Computed values

| Formula | Symmetry | Method | Remark | Total magnetic moment [μB per formula unit] |
|---|---|---|---|---|
| CaHf3N4 | #194 | GGA-PBEsol | - | 0.00 |
| Sm6Bi2O7 | P-4m2 | r2SCAN+rVV10 | 4f moments left out | 0.00 |
| antiperovskite K3OI | - | r2SCAN+rVV10 | - | 0.00 |
| RbAg2FeV2O8 | #147 | r2SCAN+U | - | 0.00 |
| Na3H(OH)2 | #40 | GGA-PBE | - | 0.00 |
| Ca2V3S5 | #84 | r2SCAN meta-GGA | - | 0.00 |
| Fr2NaAcCl6 | #225 | HSE06 hybrid DFT | - | 0.00 |
| Ni4Ag4Ge | I4/mmm | PBEsol+SOC | another spin order may be lower | 0.70 |
| AuGeP | Cc | optB86b-vdW | - | 0.00 |
| Sn2Ge | P43212 | r2SCAN meta-GGA | - | 0.00 |
| K2LiBO3 | C2 | GGA-PBE | - | 0.00 |
| Th2CoC2 | #139 | r2SCAN+rVV10 | - | 0.00 |
| Mn2HgGe | Pmmm | GGA-PBE | another spin order may be lower | 5.97 |
| VFeSb | #216 | r2SCAN meta-GGA | - | 0.00 |
| TiSeF8 | #114 | r2SCAN+rVV10 | - | 0.00 |
| Li2LaO2(OH) | #11 | r2SCAN meta-GGA | - | 0.00 |
| Bi2IrVTe6 | #4 | r2SCAN+rVV10 | the magnetic order is undecided | 3.0 |
| ThRuC2 | Amm2 | r2SCAN+rVV10 | - | 0.00 |
| EuScZn4 | #47 | HSE06 hybrid DFT | another spin order may be lower | 7.25 |
| Mn3Ni2VO8 | #12 | PBE+U | - | 0.00 |
| Pd2Ni3 | #71 | GGA-PBEsol | another spin order may be lower | 2.73 |
| KCr3O8 | #12 | r2SCAN+rVV10 | - | 0.00 |
| Fe6Co4AuGa | P4/mmm | r2SCAN meta-GGA | - | 0.00 |
| LiBr3·2H2O | #1 | r2SCAN+rVV10 | - | 0.00 |
| rutile NiF2 | P42/mnm | vdW-DF-cx | in its own antiferromagnetic order | 0.00 |
| LiMoN2 | #160 | r2SCAN meta-GGA | - | 0.31 |
| YSbO4 | #2 | r2SCAN meta-GGA | - | 0.00 |
| Co2Zr2TaN5 | P-1 | r2SCAN meta-GGA | - | 0.25 |
| NiF3 | R-3 | r2SCANh | - | 1.0 |
| RuPt2O6 | #162 | rVV10 | another spin order may be lower | 2.00 |
| Mn23O42(AsO4)2 | #148 | r2SCAN+U+rVV10 | - | 71.00 |
| As4S10 (diarsenic pentasulfide) | #161 | r2SCAN meta-GGA | - | 0.00 |